First-principles data

Calculations on lithium strontium orthosilicate in I-42m with r2SCAN shifted to the HSE06 gap yield a real part of the refractive index at 589 nm with the electric field perpendicular to c of 1.67 and a c-axis refractive index at 589 nm of 1.69. With r2SCAN+rVV10 shifted to the HSE06 gap, we obtain for C<sub>6</sub>H<sub>4</sub>IN<sub>3</sub> in P2<sub>1</sub>/c a principal refractive index at 589 nm (axis inclined 21° to c) of 1.64, an index of refraction for b-polarized light (589 nm) of 2.21 and a 589 nm refractive index along an indicatrix axis inclined at 23° to a of 2.26. Calculations on Al<sub>2</sub>Ca<sub>3</sub>N<sub>4</sub> in Pnnm with r2SCAN shifted to the HSE06 gap yield a refractive index n<sub>a</sub> at 589 nm of 2.34, an index of refraction for b-polarized light (589 nm) of 2.26 and a c-axis refractive index at 589 nm of 2.24. With r2SCAN+U shifted to the HSE06 gap, we obtain for VCoFrF<sub>6</sub> in C2/m a c-axis refractive index at 589 nm of 1.54, a RI (589 nm, ⊥ bc plane) of 1.56 and an index of refraction for b-polarized light (589 nm) of 1.57. With r2SCAN+U shifted to the HSE06 gap, we obtain for GaCoNa<sub>2</sub>O<sub>4</sub> in R-3m a real part of the refractive index at 589 nm with the electric field perpendicular to c of 2.07 and a c-axis refractive index at 589 nm of 1.87. Calculations on CaLi<sub>4</sub>P<sub>2</sub> in R-3m with r2SCAN shifted to the HSE06 gap yield a real part of the refractive index at 589 nm with the electric field perpendicular to c of 2.82 and a c-axis refractive index at 589 nm of 3.05. With r2SCAN+rVV10 shifted to the HSE06 gap, we obtain for ScSiSe<sub>3</sub> in R-3 a real part of the refractive index at 589 nm with the electric field perpendicular to c of 3.22 and a c-axis refractive index at 589 nm of 2.75. With r2SCAN shifted to the HSE06 gap, we obtain for NaClF<sub>2</sub> in R-3m a real part of the refractive index at 589 nm with the electric field perpendicular to c of 1.38 and a c-axis refractive index at 589 nm of 1.91. Calculations on triclinic ZnB12H12 in P-1 with r2SCAN+rVV10 shifted to the HSE06 gap yield a principal refractive index at 589 nm (axis inclined 28° to c) of 1.83, an index of refraction at 40° to the b-axis for a wavelength of 589 nm of 1.84 and a refractive index n<sub>a</sub> at 589 nm of 1.95. Calculations on CoLaBaO<sub>4</sub> in P2<sub>1</sub>2<sub>1</sub>2<sub>1</sub> with r2SCAN+U shifted to the HSE06 gap yield a refractive index n<sub>a</sub> at 589 nm of 2.17, an index of refraction for b-polarized light (589 nm) of 2.14 and a c-axis refractive index at 589 nm of 2.15. Calculations on BaBiBS4 in P21/m with r2SCAN shifted to the HSE06 gap yield a refractive index at 589 nm for light polarized nearly perpendicular to the ab plane of 2.88, an index of refraction for b-polarized light (589 nm) of 2.98 and a 589 nm refractive index along an indicatrix axis inclined at 8° to a of 3.01. Calculations on Mo<sub>2</sub>CeLaO<sub>8</sub> in I-4 with r2SCAN+U shifted to the HSE06 gap yield a real part of the refractive index at 589 nm with the electric field perpendicular to c of 2.29 and a c-axis refractive index at 589 nm of 2.33. With r2SCAN+rVV10 shifted to the HSE06 gap, we obtain for C<sub>16</sub>H<sub>14</sub>Cl<sub>2</sub>Cu<sub>2</sub>N<sub>2</sub>O<sub>2</sub> in P2<sub>1</sub>/c an index of refraction for b-polarized light (589 nm) of 1.84, a principal refractive index at 589 nm (axis inclined 27° to c) of 1.96 and a 589 nm refractive index along an indicatrix axis inclined at 46° to a of 2.09. With r2SCAN shifted to the HSE06 gap with spin–orbit coupling, we obtain for TlBiP2S6 in P21 an index of refraction for b-polarized light (589 nm) of 3.08, a 589 nm refractive index along an indicatrix axis inclined at 14° to a of 3.12 and a principal refractive index at 589 nm (axis inclined 15° to c) of 3.36. Calculations on C9H8S3 in P212121 with r2SCAN+rVV10 shifted to the HSE06 gap yield a refractive index n<sub>a</sub> at 589 nm of 2.13, an index of refraction for b-polarized light (589 nm) of 2.18 and a c-axis refractive index at 589 nm of 1.86. With r2SCAN+rVV10 shifted to the HSE06 gap, we obtain for C16H13N3O2 in P-1 a 589 nm refractive index along an indicatrix axis inclined at 41° to a of 1.63, an index of refraction at 47° to the b-axis for a wavelength of 589 nm of 1.97 and a principal refractive index at 589 nm (axis inclined 19° to c) of 2.11. Calculations on P2Br4 in P-1 with r2SCAN+rVV10 shifted to the HSE06 gap yield a 589 nm refractive index along an indicatrix axis inclined at 24° to a of 1.95, a principal refractive index at 589 nm (axis inclined 37° to c) of 2.19 and an index of refraction at 16° to the b-axis for a wavelength of 589 nm of 2.33. Calculations on C<sub>8</sub>H<sub>6</sub>ClNO<sub>2</sub> in P2<sub>1</sub>2<sub>1</sub>2<sub>1</sub> with r2SCAN+rVV10 shifted to the HSE06 gap yield a refractive index n<sub>a</sub> at 589 nm of 1.81, an index of refraction for b-polarized light (589 nm) of 1.98 and a c-axis refractive index at 589 nm of 1.83. With r2SCAN shifted to the HSE06 gap, we obtain for SrLi<sub>4</sub>Sb<sub>2</sub> in R-3m a real part of the refractive index at 589 nm with the electric field perpendicular to c of 3.42 and a c-axis refractive index at 589 nm of 3.70. Calculations on HfNp<sub>2</sub>K<sub>2</sub>Se<sub>6</sub> in C2/m with r2SCAN+rVV10 shifted to the HSE06 gap yield a refractive index along c* at a wavelength of 589 nm of 2.34, an index of refraction for b-polarized light (589 nm) of 3.08 and a refractive index n<sub>a</sub> at 589 nm of 3.10. Calculations on NbKRbCl<sub>6</sub> in P-31c with r2SCAN+rVV10 shifted to the HSE06 gap yield a real part of the refractive index at 589 nm with the electric field perpendicular to c of 1.70 and a c-axis refractive index at 589 nm of 1.67. With r2SCAN shifted to the HSE06 gap, we obtain for TlCsSO<sub>4</sub> in Cmcm a refractive index n<sub>a</sub> at 589 nm of 1.74, an index of refraction for b-polarized light (589 nm) of 1.76 and a c-axis refractive index at 589 nm of 1.76. With r2SCAN+rVV10 shifted to the HSE06 gap, we obtain for boron disulfide in P2<sub>1</sub>/c a refractive index at 589 nm for light polarized nearly perpendicular to the ab plane of 1.82, a 589 nm refractive index along an indicatrix axis inclined at 6° to a of 2.37 and an index of refraction for b-polarized light (589 nm) of 2.58. With r2SCAN+rVV10 shifted to the HSE06 gap, we obtain for InYSeS in R3m a real part of the refractive index at 589 nm with the electric field perpendicular to c of 3.14 and a c-axis refractive index at 589 nm of 3.37.